LDA gives delafossite PdCoO2 [R-3m] a cell volume V (hexagonal axes, Z = 3) of 117.9 Å³.